Simulation summary

K2Na2ZrSe4 (C2/m) by DFT-r2SCAN → unit cell volume 524.2 Å³, number of atoms in the cell 18
Mo3 Nb1 Ti1 (R3m, No. 160) by OFR2 → unit cell volume (hexagonal axes, Z = 3) 238.0 Å³, volume per atom 15.86 Å³
Au2 Ca1 O6 (P-31m, No. 162) by DFT-r2SCAN → cell volume 118.8 Å³, number of formula units Z 1, volume per atom 13.20 Å³
Au2 Ba3 P4 (C2/m, No. 12) by rev-vdW-DF2 → cell volume V 456.9 Å³, number of formula units Z 2, volume per atom 25.39 Å³